Computed values

Calculations on Cs₂LaPrS₄ (space group P2/m, #10) with r²SCAN+rVV10 shifted to the HSE06 gap yield a RI (λ = 589 nm, ⊥ ab plane) of 2.20, an index of refraction for a-polarized light (589 nm) of 2.30 and a refractive index at 589 nm for light polarized along b of 2.30.

With MACE-MPA-0 (machine-learned potential), we obtain for Nb₄Al₂BC (space group P312, #149) a GH of 82.06 GPa, a VRH Young's modulus of 208.0 GPa, a C11 of 251.2 GPa, a C12 of 115.9 GPa, a C13 of 93.33 GPa and a C33 of 237.9 GPa.

With r²SCAN+rVV10, we obtain for La₁₂Co₅Ir (space group C2/m, #12) a DOS at the Fermi level of 1.00 per eV per atom.

Calculations on Ca₂NiRhGe₄ (space group Amm2, #38) with r2SCAN yield an elastic constant C11 of 124 GPa, an elastic constant C12 of 95.1 GPa, an elastic constant C13 of 36.5 GPa, an elastic constant C22 of 158 GPa, an elastic constant C23 of 49.3 GPa and an elastic constant C33 of 91.8 GPa.

Calculations on Sr₂Au₆GeSi (space group Pmmn, #59) with r2SCAN yield a number of electrons in occupied 3p states per Si atom of 3.4 and a band center ε_3p − EF of occupied Si states of -4.26 eV.

Calculations on CrMoAs₄ (space group P-3m1, #164) (superlattice, 2/2 stacking) with PBEsol yield a V/N of 17.7 Å³/atom.

With r2SCAN, we obtain for NiIn₃ (space group P4₂/mnm, #136) a mean density of states in a window of roughly ±0.4 eV centred on EF of 0.455 states/eV per atom.

Calculations on SrPtSi₂ (space group Cmcm, #63) with r2SCAN yield an imaginary part of the interband dielectric function at 0.5 eV of 40, an imaginary part of the interband dielectric function at 0.75 eV of 24, an imaginary part of the interband dielectric function at 1 eV of 21, an imaginary part of the interband dielectric function at 1.25 eV of 17, an imaginary part of the interband dielectric function at 1.5 eV of 14 and an imaginary part of the interband dielectric function at 2 eV of 11.

Calculations on La₃Co₇Cu₂ (space group R-3m, #166) with r2SCAN yield a largest spin magnetic moment in an atom-centered sphere of 1.66 Bohr magnetons.

With r2SCAN, we obtain for Ta₂FeB₂ (space group Cmmm, #65) a magnitude of the Fe spin magnetic moment with spin-orbit coupling of 2.16 Bohr magnetons.

Calculations on Sr2ZnRhO6 (space group P21/c) with r²SCAN shifted to the HSE06 gap yield a refractive index n at 44° from [010] (λ = 589 nm) of 2.04, a 589 nm refractive index for polarization 39° off the c-axis of 2.19 and a principal refractive index at 589 nm (30° from a) of 2.30.

Calculations on CdS(0001) with a ZrGe₂ overlayer with r2SCAN yield an interfacial energy γ of -1.03 J m-2.

Calculations on Ba₃InSb₃ (space group Pnma, #62) with r²SCAN+rVV10 yield an EFG tensor eigenvalue Vzz for In of -3.37 ×10²¹ V/m², an asymmetry parameter η of the In EFG tensor of 0.72, an In quadrupolar coupling magnitude of 62.9 MHz and a highest In NQR frequency of 10.0 MHz.

Calculations on Y₂Sc₂Si₂C (space group I4/mmm, #139) with r2SCAN yield an imaginary part of the interband dielectric function at 3 eV of 9.4 and an imaginary part of the interband dielectric function at 5 eV of 7.3.

With HSE06+SOC, we obtain for Zr2Ru3Sb2 (space group R3m) an intrinsic σ/τ along the a axis at 900 K of 0.026 ×10¹⁸ per Ω m s and a σcc/τ at zero doping and T = 900 K of 0.022 ×10¹⁸ per Ω m s.

Calculations on Cu2AuSc3Se6 (space group P31m) (temperature: 300) with Boltzmann equation in PET-MAD, on a structure that the potential relaxed and DFT didn't yield a mode-averaged relative phonon linewidth ⟨Γ/ω⟩ (MLFF + BTE, 300 K) of 13.80 %.